Computed values

Q: What does r²SCAN give for Pr2MgAu5Hg2 (space group R-3m)?
A: The unit-cell volume (hexagonal axes, 30 atoms) is 669.3 Å³ and the volume per atom is 22.31 Å³.

Q: What does r²SCAN give for K2HfBrI5 (space group I4mm)?
A: The conventional cell volume (18 atoms) is 751.5 Å³.

Q: What does PET-OMAD-S (machine-learned potential) give for NbW2Mo9 (space group Immm)?
A: The conventional cell volume is 373.3 Å³, the number of atoms in the cell is 24 and the volume per atom is 15.55 Å³.

Task: estimate the HSE result for SrCaPbSnO6 (space group Pc).
Answer: cell volume (Z = 2) 268.3 Å³ and volume per atom 13.41 Å³

Q: What does LDA give for cubic perovskite cesium cadmium fluoride (space group Pm-3m)?
A: The volume of the unit cell (5 atoms) is 83.73 Å³.

Task: estimate the PET-OMat-S (machine-learned potential) result for K2Te3 (potassium tritelluride) (space group Pnma).
Answer: unit cell volume (Z = 4) 788.8 Å³

Q: What does MACE-MPA-0+D3(BJ) (machine-learned potential) give for ordered Sr2Mg0.5Zn0.5B2O6 (space group C2/m)?
A: The conventional cell volume (44 atoms) is 509.0 Å³ and the volume per atom is 11.57 Å³.

Task: estimate the HSE result for ScAu4In (space group Cmmm).
Answer: unit cell volume (12 atoms) 221.4 Å³

Q: What does HSE give for KAg2PCl6 (space group R3)?
A: The unit cell volume (hexagonal axes) is 952.6 Å³ and the number of formula units Z is 3.

Q: What does GGA-PBEsol give for Cd3MnS4 (space group Pmm2)?
A: The unit cell volume (8 atoms) is 187.5 Å³ and the volume per atom is 23.44 Å³.

Q: What does r²SCAN give for Sc4CO3 (space group I4/mmm)?
A: The volume of the unit cell (16 atoms) is 182.2 Å³.

Task: estimate the SOGGA11 result for WRu2Cu (space group Pmmm).
Answer: unit-cell volume (4 atoms) 56.57 Å³

Task: estimate the GGA-PBEsol result for Ti4CoP (space group I422).
Answer: unit cell volume 170.1 Å³ and number of atoms in the cell 12

Task: estimate the PET-OMat-S+D3(BJ) (machine-learned potential) result for Mg2SiS4 (space group P-3m1).
Answer: unit cell volume 271.7 Å³ and number of atoms in the cell 14

Task: estimate the MACE-MPA-0 (machine-learned potential) result for HfZr2SnO8 (space group P-42m).
Answer: cell volume V 138.8 Å³ and number of formula units Z 1

Q: What does r²SCAN give for RbInMo2O8 (rubidium indium molybdate) (space group P-3m1)?
A: The conventional cell volume (12 atoms) is 225.6 Å³.

Q: What does SevenNet-0 (machine-learned potential) give for ordered MgMo0.5W0.5N2 (space group C2/m)?
A: The volume of the conventional unit cell is 316.1 Å³, the number of atoms in the cell is 32 and the volume per atom is 9.877 Å³.

Task: estimate the r²SCAN result for MgCoO3 (space group Cmcm).
Answer: cell volume V (Z = 4) 172.2 Å³

Q: What does r²SCAN give for Ra2Pd2Au (space group Cmmm)?
A: The unit cell volume is 292.5 Å³ and the number of formula units Z is 2.

Q: What does r²SCAN give for FeGa2Sn (space group I-4)?
A: The volume of the conventional unit cell is 3123 Å³ and the number of atoms in the cell is 160.

Task: estimate the r²SCAN result for Zr6ON6 (space group R3m).
Answer: volume of the conventional unit cell (hexagonal axes, Z = 3) 471.5 Å³

Q: What does PET-MAD-S 1.6 (machine-learned potential) give for MgSnP (space group R-3m)?
A: The volume of the unit cell (hexagonal axes) is 474.9 Å³ and the number of formula units Z is 6.

Q: What does LDA give for rhombohedral nickel selenide?
A: The unit cell volume (hexagonal axes, Z = 9) is 268.4 Å³.

Task: estimate the r²SCAN result for Ca3CoNi7Cu (space group R3m).
Answer: unit cell volume (hexagonal axes) 519.5 Å³ and number of formula units Z 3